Simulation summary

Formula	Symmetry	Functional	Result
K5In3F14	P4/mnc, No. 128	r²SCAN + spin-orbit coupling	valence-band spin splitting Δ_v 0.00 meV; k-linear spin-splitting coefficient of the valence band 0.00 eV Å; conduction-band spin splitting 0.00 meV; k-linear conduction-band spin-splitting coefficient 0.00 eV Å
AcMgON	Pca21, No. 29	r²SCAN + spin-orbit coupling	valence-band spin splitting Δ_v 1 meV; conduction-band spin splitting 10 meV; k-linear conduction-band spin-splitting coefficient 0.21 eV Å
švenekite (CaH4As2O8)	-	r²SCAN + spin-orbit coupling	valence-band spin splitting Δ_v 0.00 meV; k-linear spin-splitting coefficient of the valence band 0.00 eV Å; conduction-band spin splitting 0.00 meV; k-linear conduction-band spin-splitting coefficient 0.00 eV Å
Ba3Bi2O6	P-1, No. 2	r²SCAN + spin-orbit coupling	valence-band spin splitting Δ_v 0.00 meV; k-linear spin-splitting coefficient of the valence band 0.00 eV Å; conduction-band spin splitting 0.00 meV; k-linear conduction-band spin-splitting coefficient 0.00 eV Å
Ag3AlS3	P21/c, No. 14	r²SCAN + spin-orbit coupling	valence-band spin splitting Δ_v 0.00 meV; k-linear spin-splitting coefficient of the valence band 0.00 eV Å; conduction-band spin splitting 0.00 meV; k-linear conduction-band spin-splitting coefficient 0.00 eV Å
Fr6BaF8	Fm-3m, No. 225	r²SCAN + spin-orbit coupling	valence-band spin splitting Δ_v 0.00 meV; k-linear spin-splitting coefficient of the valence band 0.00 eV Å; conduction-band spin splitting 0.00 meV; k-linear conduction-band spin-splitting coefficient 0.00 eV Å
LaY2TaO7	Cmcm	r²SCAN + spin-orbit coupling	valence-band spin splitting Δ_v 0.00 meV; k-linear spin-splitting coefficient of the valence band 0.00 eV Å; conduction-band spin splitting 0.00 meV; k-linear conduction-band spin-splitting coefficient 0.00 eV Å
In11Sb3O24	P1, No. 1	r²SCAN + spin-orbit coupling	valence-band spin splitting Δ_v 1 meV; conduction-band spin splitting 0.00 meV
Cs2Zn3SiP4	C222, No. 21	r²SCAN + spin-orbit coupling	valence-band spin splitting Δ_v 0.00 meV; k-linear spin-splitting coefficient of the valence band 0.06 eV Å; conduction-band spin splitting 0.00 meV
Na4LiBr5	R-3m	r²SCAN + spin-orbit coupling	valence-band spin splitting Δ_v 0.00 meV; k-linear spin-splitting coefficient of the valence band 0.00 eV Å; conduction-band spin splitting 0.00 meV; k-linear conduction-band spin-splitting coefficient 0.00 eV Å
CaPb3Br8	R-3m, No. 166	r²SCAN + spin-orbit coupling	valence-band spin splitting Δ_v 0.00 meV; k-linear spin-splitting coefficient of the valence band 0.00 eV Å; conduction-band spin splitting 0.00 meV; k-linear conduction-band spin-splitting coefficient 0.00 eV Å
K7TaAs4	Pmn21, No. 31	r²SCAN + spin-orbit coupling	valence-band spin splitting Δ_v 12 meV; k-linear spin-splitting coefficient of the valence band 0.10 eV Å; conduction-band spin splitting 13 meV; k-linear conduction-band spin-splitting coefficient 0.12 eV Å
C4H6N4O	P21/c, No. 14	r²SCAN + spin-orbit coupling	valence-band spin splitting Δ_v 0.00 meV; k-linear spin-splitting coefficient of the valence band 0.00 eV Å; conduction-band spin splitting 0.00 meV; k-linear conduction-band spin-splitting coefficient 0.00 eV Å
Fr2GeB4O9	C2, No. 5	r²SCAN + spin-orbit coupling	valence-band spin splitting Δ_v 33 meV; conduction-band spin splitting 0.00 meV
CeI2Br6	C2/c, No. 15	r²SCAN + spin-orbit coupling	valence-band spin splitting Δ_v 0.00 meV; k-linear spin-splitting coefficient of the valence band 0.00 eV Å; conduction-band spin splitting 0.00 meV; k-linear conduction-band spin-splitting coefficient 0.00 eV Å
CsNaCeCl6	P-31c, No. 163	r²SCAN + spin-orbit coupling	valence-band spin splitting Δ_v 0.00 meV; k-linear spin-splitting coefficient of the valence band 0.00 eV Å; conduction-band spin splitting 0.00 meV; k-linear conduction-band spin-splitting coefficient 0.00 eV Å